First-principles data

1. GaSiO<sub>3</sub> (P-31m), holes: r2SCAN+SOC highest power factor over relaxation time (300 K) 7.3 ×10¹⁰ W/(m K² s), highest power factor over relaxation time (600 K) 25 ×10¹⁰ W/(m K² s), highest power factor over relaxation time (900 K) 46 ×10¹⁰ W/(m K² s)
2. SnK<sub>2</sub>O<sub>2</sub> (P2<sub>1</sub>2<sub>1</sub>2<sub>1</sub>), electron transport: HSE06+SOC highest power factor over relaxation time (300 K) 9.9 ×10¹⁰ W/(m K² s), highest power factor over relaxation time (600 K) 20 ×10¹⁰ W/(m K² s), highest power factor over relaxation time (900 K) 25 ×10¹⁰ W/(m K² s)
3. Al(OH)<sub>2</sub>Cl·2H<sub>2</sub>O (C2/c), electron transport: r2SCAN+SOC highest power factor over relaxation time (300 K) 2.9 ×10¹⁰ W/(m K² s), highest power factor over relaxation time (600 K) 8.1 ×10¹⁰ W/(m K² s), highest power factor over relaxation time (900 K) 15 ×10¹⁰ W/(m K² s)
4. BeMgS<sub>2</sub> (I-42d), holes: HSE06+SOC highest power factor over relaxation time (300 K) 18 ×10¹⁰ W/(m K² s), highest power factor over relaxation time (600 K) 51 ×10¹⁰ W/(m K² s), highest power factor over relaxation time (900 K) 73 ×10¹⁰ W/(m K² s)
5. Zr<sub>3</sub>HfO<sub>8</sub> (P1), holes: r2SCAN+SOC highest power factor over relaxation time (300 K) 12 ×10¹⁰ W/(m K² s), highest power factor over relaxation time (600 K) 32 ×10¹⁰ W/(m K² s), highest power factor over relaxation time (900 K) 44 ×10¹⁰ W/(m K² s)
6. TeSeO<sub>4</sub> (Cc), electron transport: HSE06+SOC highest power factor over relaxation time (300 K) 17 ×10¹⁰ W/(m K² s), highest power factor over relaxation time (600 K) 36 ×10¹⁰ W/(m K² s), highest power factor over relaxation time (900 K) 54 ×10¹⁰ W/(m K² s)
7. Nb<sub>8</sub>SrO<sub>14</sub> (Pbam), holes: HSE06+SOC highest power factor over relaxation time (300 K) 12 ×10¹⁰ W/(m K² s), highest power factor over relaxation time (600 K) 14 ×10¹⁰ W/(m K² s), highest power factor over relaxation time (900 K) 14 ×10¹⁰ W/(m K² s)
8. In<sub>2</sub>SbP (I-42d), holes: r2SCAN+SOC (remark: The undoped crystal's own electrons and holes change the coefficient by 10 μV/K or more up to 10¹⁸ per cm³ at 600 K and up to 10¹⁹ at 900 K, and the second set's often at heavier doping and lower temperature too. Those values, of which some even have their sign reversed, hang on the gap, and on giving electrons and holes the same relaxation time. r2SCAN usually makes a gap too narrow. HSE06 gives these bands a gap of 0.69 eV) highest power factor over relaxation time (300 K) 6.1 ×10¹⁰ W/(m K² s), highest power factor over relaxation time (600 K) 23 ×10¹⁰ W/(m K² s), highest power factor over relaxation time (900 K) 46 ×10¹⁰ W/(m K² s)
9. ZnAlPS (R3m), holes: r2SCAN+SOC highest power factor over relaxation time (300 K) 11 ×10¹⁰ W/(m K² s), highest power factor over relaxation time (600 K) 32 ×10¹⁰ W/(m K² s), highest power factor over relaxation time (900 K) 59 ×10¹⁰ W/(m K² s)
10. CaCd2As2 (P-3m1), electrons: r2SCAN+SOC (remark: The undoped crystal's own electrons and holes change the coefficient by 10 μV/K or more up to 10¹⁸ per cm³ at 900 K, and the second set's often at heavier doping and lower temperature too. Those values hang on the gap, and on giving electrons and holes the same relaxation time. r2SCAN usually makes a gap too narrow. HSE06 gives these bands a gap of 0.87 eV) highest power factor over relaxation time (with a coefficient of at least 100 microvolt per K, 300 K) 1.5 ×10¹⁰ W/(m K² s), highest power factor over relaxation time (with a coefficient of at least 100 microvolt per K, 600 K) 10 ×10¹⁰ W/(m K² s), highest power factor over relaxation time (with a coefficient of at least 100 microvolt per K, 900 K) 28 ×10¹⁰ W/(m K² s)
11. bismuth diselenide (BiSe<sub>2</sub>) (C2/m), electron transport: HSE06+SOC highest power factor over relaxation time (with a coefficient of at least 100 microvolt per K, 300 K) 2.9 ×10¹⁰ W/(m K² s)
12. CsBrO3 (R3m), electrons: r2SCAN+SOC highest power factor over relaxation time (with a coefficient of at least 100 microvolt per K, 300 K) 4.6 ×10¹⁰ W/(m K² s)